PET-MAD-S 1.6 (machine-learned potential) gives Cd₃Zn₃S₄Se₂ [P3m1] a G_VRH of 21.29 GPa, a Young's modulus E in the Hill approximation of 57.28 GPa, an elastic stiffness coefficient c11 of 88.79 GPa, an elastic stiffness coefficient c12 of 47.67 GPa, an elastic stiffness coefficient c13 of 42.46 GPa and an elastic stiffness coefficient c33 of 113.3 GPa.
PET-OMat-S (machine-learned potential) gives Nb₅CrC₃N₃ [P3m1] a G_VRH of 164.9 GPa, a Young's modulus E in the Hill approximation of 416.5 GPa, an elastic stiffness coefficient c11 of 495.4 GPa, an elastic stiffness coefficient c12 of 168.5 GPa, an elastic stiffness coefficient c13 of 164.0 GPa and an elastic stiffness coefficient c33 of 671.9 GPa.
PET-OMat-S (machine-learned potential) gives MnFeRhGe [F4̄3m] a G_VRH of 72.58 GPa, a Young's modulus E in the Hill approximation of 191.7 GPa, an elastic stiffness coefficient c11 of 239.2 GPa, an elastic stiffness coefficient c12 of 147.2 GPa, an elastic stiffness coefficient c44 of 98.56 GPa and a Poisson's ratio (Voigt–Reuss–Hill average) of 0.320.
SOGGA gives CdZrO₃ (cadmium zirconate) [Pnma] a G_VRH of 72.55 GPa, a Young's modulus E in the Hill approximation of 192.0 GPa, a Poisson's ratio (Voigt–Reuss–Hill average) of 0.323, a vL (polycrystal) of 6.439 km/s and a transverse elastic wave velocity in the polycrystal of 3.290 km/s.
PET-OMat-S (machine-learned potential) gives Hg₃In₃AsP₂Se₃ [Cm] a G_VRH of 20.90 GPa, a Young's modulus E in the Hill approximation of 54.46 GPa, a maximum zone-centre vibrational frequency of the computational cell of 303.4 1/cm, an energy of mixing ΔE_mix (reference states: HgInAsSe and HgInPSe, both in space group R3m) of 0.376 meV/atom, a Poisson's ratio (Voigt–Reuss–Hill average) of 0.303 and a vL (polycrystal) of 3.425 km/s.
MACE-MPA-0 (machine-learned potential) predicts that Al₃B₃As₄Sb₂ [P3m1] has a G_VRH of 28.27 GPa, a Young's modulus E in the Hill approximation of 75.13 GPa, an elastic stiffness coefficient c11 of 100.9 GPa, an elastic stiffness coefficient c12 of 47.79 GPa, an elastic stiffness coefficient c13 of 54.60 GPa and an elastic stiffness coefficient c33 of 158.8 GPa.
EAM (force field) predicts that ordered W₁.₅Mo₀.₅CuAl₅ [P4/mmm] has a G_VRH of 30.96 GPa, a Young's modulus E in the Hill approximation of 85.06 GPa, an elastic stiffness coefficient c11 of 195.0 GPa, an elastic stiffness coefficient c12 of 63.17 GPa, an elastic stiffness coefficient c13 of 94.53 GPa and an elastic stiffness coefficient c33 of 125.9 GPa.
Stillinger-Weber (force field) predicts that ordered Cd₀.₇₅Zn₀.₂₅S₀.₅Te₀.₅ [Pmm2] has a G_VRH of 26.57 GPa, a Young's modulus E in the Hill approximation of 68.61 GPa, a Poisson's ratio (Voigt–Reuss–Hill average) of 0.291, a vL (polycrystal) of 4.085 km/s, a transverse elastic wave velocity in the polycrystal of 2.217 km/s and a θD from the mean sound velocity of 243.3 K.
PET-MAD-S 1.6 (machine-learned potential) gives Y4TiN5 [I4/m] a G_VRH of 127.5 GPa, a Young's modulus E in the Hill approximation of 303.1 GPa, an elastic stiffness coefficient c11 of 337.9 GPa, an elastic stiffness coefficient c12 of 81.36 GPa, an elastic stiffness coefficient c13 of 73.56 GPa and an elastic stiffness coefficient c33 of 324.9 GPa.
MACE-MPA-0 (machine-learned potential) gives BaBiSe₃ [P1̄] a G_VRH of 13.70 GPa, a Young's modulus E in the Hill approximation of 36.82 GPa, a Poisson's ratio (Voigt–Reuss–Hill average) of 0.344, a vL (polycrystal) of 3.124 km/s, a transverse elastic wave velocity in the polycrystal of 1.525 km/s and a θD from the mean sound velocity of 159.2 K.
CHGNet 0.3.0 (machine-learned potential) predicts that ordered SnMo₀.₅W₀.₅O₄ [Imm2] (1 + 1 superlattice) has a G_VRH of 45.99 GPa, a Young's modulus E in the Hill approximation of 125.0 GPa, a maximum zone-centre vibrational frequency of the computational cell of 676.8 1/cm, a Poisson's ratio (Voigt–Reuss–Hill average) of 0.359, a vL (polycrystal) of 5.432 km/s and a transverse elastic wave velocity in the polycrystal of 2.550 km/s.
PET-OMAD-S (machine-learned potential) gives NaCaP [P6̄2m] a G_VRH of 30.14 GPa, a Young's modulus E in the Hill approximation of 73.31 GPa, an elastic stiffness coefficient c11 of 76.72 GPa, an elastic stiffness coefficient c12 of 25.19 GPa, an elastic stiffness coefficient c13 of 22.15 GPa and an elastic stiffness coefficient c33 of 95.96 GPa.
DFT-PBEsol gives Al₅N₂P₃ [R3m] a G_VRH of 50.83 GPa, a Young's modulus E in the Hill approximation of 131.6 GPa, an elastic stiffness coefficient c11 of 171.9 GPa, an elastic stiffness coefficient c12 of 65.96 GPa, an elastic stiffness coefficient c13 of 61.54 GPa and an elastic stiffness coefficient c33 of 248.5 GPa.
MACE-MPA-0 (machine-learned potential) predicts that Ca2PbSnO6 [P21/c] has a G_VRH of 62.37 GPa, a Young's modulus E in the Hill approximation of 162.0 GPa, a maximum zone-centre vibrational frequency of the computational cell of 633.5 1/cm, a Poisson's ratio (Voigt–Reuss–Hill average) of 0.298, a vL (polycrystal) of 5.932 km/s and a transverse elastic wave velocity in the polycrystal of 3.179 km/s.
MACE-MPA-0 (machine-learned potential) gives VNi₅ [Cmmm] a G_VRH of 103.8 GPa, a Young's modulus E in the Hill approximation of 268.0 GPa, a Poisson's ratio (Voigt–Reuss–Hill average) of 0.291, a vL (polycrystal) of 6.416 km/s, a transverse elastic wave velocity in the polycrystal of 3.483 km/s and a θD from the mean sound velocity of 518.0 K.
PET-OMat-S (machine-learned potential) predicts that Nb2MoGe2 [P4/mbm] has a G_VRH of 88.05 GPa, a Young's modulus E in the Hill approximation of 227.2 GPa, an elastic stiffness coefficient c11 of 289.5 GPa, an elastic stiffness coefficient c12 of 140.0 GPa, an elastic stiffness coefficient c13 of 132.3 GPa and an elastic stiffness coefficient c33 of 244.4 GPa.
MACE-MPA-0 (machine-learned potential) predicts that Pt5Pd [Cmmm] has a G_VRH of 54.68 GPa, a Young's modulus E in the Hill approximation of 152.2 GPa, a Poisson's ratio (Voigt–Reuss–Hill average) of 0.392, a vL (polycrystal) of 4.005 km/s, a transverse elastic wave velocity in the polycrystal of 1.688 km/s and a θD from the mean sound velocity of 227.4 K.
PET-MAD-S 1.6 (machine-learned potential) gives Ca2Au2Zn [P4/mbm] a G_VRH of 16.87 GPa, a Young's modulus E in the Hill approximation of 45.77 GPa, an elastic stiffness coefficient c11 of 59.10 GPa, an elastic stiffness coefficient c12 of 50.14 GPa, an elastic stiffness coefficient c13 of 45.26 GPa and an elastic stiffness coefficient c33 of 81.46 GPa.
SevenNet-l3i5 (machine-learned potential) gives HfTi₂C₂N [I4mm] a G_VRH of 162.0 GPa, a Young's modulus E in the Hill approximation of 395.9 GPa, an elastic stiffness coefficient c11 of 456.3 GPa, an elastic stiffness coefficient c12 of 156.5 GPa, an elastic stiffness coefficient c13 of 114.2 GPa and an elastic stiffness coefficient c33 of 456.4 GPa.
DFT-PBEsol predicts that GeSSe [Cc] has a G_VRH of 12.48 GPa, a Young's modulus E in the Hill approximation of 30.84 GPa, a Poisson's ratio (Voigt–Reuss–Hill average) of 0.236, a vL (polycrystal) of 2.995 km/s and a transverse elastic wave velocity in the polycrystal of 1.761 km/s.
PET-OMAD-S (machine-learned potential) gives BaMgAg2Al [C2] a G_VRH of 12.67 GPa, a Young's modulus E in the Hill approximation of 34.74 GPa, a maximum zone-centre vibrational frequency of the computational cell of 237.6 1/cm, a relative energy vs. I4̄m2 ordering of 1.043 meV/atom, a Poisson's ratio (Voigt–Reuss–Hill average) of 0.370 and a vL (polycrystal) of 3.334 km/s.
PET-MAD-S 1.6+D3(BJ) (machine-learned potential) gives Ba4Zn2AsP3 [Cm] a G_VRH of 20.04 GPa, a Young's modulus E in the Hill approximation of 52.60 GPa, a maximum zone-centre vibrational frequency of the computational cell of 284.8 1/cm, an energy of mixing ΔE_mix (reference states: Ba₂ZnAs₂ and Ba₂ZnP₂, both in space group Ibam) of 1.236 meV/atom, a Poisson's ratio (Voigt–Reuss–Hill average) of 0.312 and a vL (polycrystal) of 3.840 km/s.
MACE-MPA-0 (machine-learned potential) predicts that MgLaYAl [P-43m] has a G_VRH of 26.87 GPa, a Young's modulus E in the Hill approximation of 67.68 GPa, a maximum zone-centre vibrational frequency of the computational cell of 211.7 1/cm, a relative energy vs. F4̄3m ordering of 11.92 meV/atom, a Poisson's ratio (Voigt–Reuss–Hill average) of 0.260 and a vL (polycrystal) of 4.405 km/s.
MACE-MPA-0 (machine-learned potential) gives Mn₂Pd₄InP [R3̄m] a G_VRH of 15.73 GPa, a Young's modulus E in the Hill approximation of 45.41 GPa, an elastic stiffness coefficient c11 of 175.7 GPa, an elastic stiffness coefficient c12 of 127.3 GPa, an elastic stiffness coefficient c13 of 90.90 GPa and an elastic stiffness coefficient c33 of 232.7 GPa.
PET-MAD-S 1.6 (machine-learned potential) predicts that ordered In₀.₄Ga₀.₆As₀.₄Sb₀.₆ [Imm2] has a G_VRH of 27.56 GPa, a Young's modulus E in the Hill approximation of 70.00 GPa, a Poisson's ratio (Voigt–Reuss–Hill average) of 0.270, a Vickers hardness (empirical model) of 4.161 GPa, a vL (polycrystal) of 3.980 km/s and a transverse elastic wave velocity in the polycrystal of 2.234 km/s.
optB88-vdW gives L12 AgCu3 [Pm-3m] a G_VRH of 36.87 GPa, a Young's modulus E in the Hill approximation of 99.96 GPa, an elastic stiffness coefficient c11 of 142.3 GPa, an elastic stiffness coefficient c12 of 101.8 GPa, an elastic stiffness coefficient c44 of 55.04 GPa and a Poisson's ratio (Voigt–Reuss–Hill average) of 0.355.
DFT (LDA) gives Hg3SSeTe [Imm2] a G_VRH of 13.84 GPa, a Young's modulus E in the Hill approximation of 38.31 GPa, a Poisson's ratio (Voigt–Reuss–Hill average) of 0.385, a vL (polycrystal) of 3.021 km/s, a transverse elastic wave velocity in the polycrystal of 1.309 km/s and a θD from the mean sound velocity of 143.6 K.
PET-OMat-S (machine-learned potential) predicts that Ti4NiGaN2 [P-6m2] has a G_VRH of 83.27 GPa, a Young's modulus E in the Hill approximation of 213.1 GPa, an elastic stiffness coefficient c11 of 281.0 GPa, an elastic stiffness coefficient c12 of 91.70 GPa, an elastic stiffness coefficient c13 of 110.0 GPa and an elastic stiffness coefficient c33 of 263.3 GPa.
DFT-r2SCAN predicts that Li3ScAs2 [P-3m1] has a G_VRH of 50.77 GPa, a Young's modulus E in the Hill approximation of 119.2 GPa, an elastic stiffness coefficient c11 of 137.0 GPa, an elastic stiffness coefficient c12 of 32.13 GPa, an elastic stiffness coefficient c13 of 22.99 GPa and an elastic stiffness coefficient c33 of 121.1 GPa.
HSE03 gives NbVO₅ [Ama2] a G_VRH of 10.38 GPa, a Young's modulus E in the Hill approximation of 29.48 GPa, a maximum zone-centre vibrational frequency of the computational cell of 1077 1/cm, an energy of mixing ΔE_mix (reference states: V₂O₅ and Nb₂O₅, both in space group Cc) of -30.82 meV/atom, a Poisson's ratio (Voigt–Reuss–Hill average) of 0.421 and a vL (polycrystal) of 5.354 km/s.
Stillinger-Weber (force field) predicts that ordered Cd₀.₈Hg₀.₂Te [Imm2] has a G_VRH of 18.73 GPa, a Young's modulus E in the Hill approximation of 49.00 GPa, a Poisson's ratio (Voigt–Reuss–Hill average) of 0.308, a vL (polycrystal) of 3.272 km/s, a transverse elastic wave velocity in the polycrystal of 1.723 km/s and a θD from the mean sound velocity of 177.2 K.
DFT-PBEsol gives Cs3Ag2Br [P4/mmm] a G_VRH of 7.31 GPa, a Young's modulus E in the Hill approximation of 18.07 GPa, an elastic stiffness coefficient c11 of 19.29 GPa, an elastic stiffness coefficient c12 of 7.11 GPa and an elastic stiffness coefficient c13 of 7.52 GPa.